First-principles data

DD-r²SCANH with spin-orbit coupling gives KAsH<sub>2</sub> (space group Cm) a DD-r²SCANH E<sub>g</sub>(min. direct) − E<sub>g</sub>(fundamental) of 0.00 eV. DD-r²SCANH with spin-orbit coupling predicts that RbTaB<sub>6</sub>O<sub>12</sub> (space group R-3c) has a DD-r²SCANH E<sub>g</sub>(min. direct) − E<sub>g</sub>(fundamental) of 0.00 eV. DD-r²SCANH with spin-orbit coupling predicts that LiLuS<sub>2</sub> (space group I4<sub>1</sub>/amd) has a DD-r²SCANH E<sub>g</sub>(min. direct) − E<sub>g</sub>(fundamental) of 0.00 eV. DD-r²SCANH with spin-orbit coupling predicts that NaSr<sub>2</sub>TcO<sub>6</sub> (space group P2<sub>1</sub>/c) has a DD-r²SCANH E<sub>g</sub>(min. direct) − E<sub>g</sub>(fundamental) of 0.10 eV.